First-principles data

CdNa6Ge2 [C2/m] was studied in DFT-r2SCAN, where its interband threshold energy Eib equals 0.44 eV, its −Re(ε)/Im(ε) at a wavelength of 633 nm equals 0.02, its solar-weighted absorptance of an optically thick sample equals 52 %, its visible light transmittance of a 10 nm film equals 31 %, its hyperbolic bandwidth equals 0.00 eV and its average interband ε₂ between 800 and 2500 nm equals 13.